Computed values

At the r²SCAN+rVV10 level, ZrVI6 (R3) shows a net magnetic moment μ of 0.38 μB/atom.